Formula & Symmetry & Theory & Result \\
\hline
MgAs2O6 & C2/m & optB88-vdW & unit-cell volume 224.1 Å³; number of formula units Z 2 \\
Li60AuNb11O60 & P2/m & r2SCAN & cell volume V 1275 Å³; number of formula units Z 1; volume per atom 9.660 Å³ \\
KSb(BO3)2 & R-3c & r2SCAN & conventional cell volume (hexagonal axes, Z = 6) 754.2 Å³ \\
trirutile-type NiTa2O6 & - & r2SCAN & cell volume (Z = 2) 203.7 Å³ \\
Co4Hf3V & Im-3m & r2SCAN & cell volume V (16 atoms) 239.4 Å³; volume per atom 14.96 Å³ \\
LiInSe2 & R-3m & r2SCAN & conventional cell volume (hexagonal axes, 12 atoms) 260.4 Å³; volume per atom 21.70 Å³ \\
Er5Al & P-62m & r2SCAN+rVV10 & unit-cell volume 162.1 Å³; number of atoms in the cell 6 \\
BaPd2Sn & Pmmn & r2SCAN & unit cell volume 209.0 Å³; number of atoms in the cell 8 \\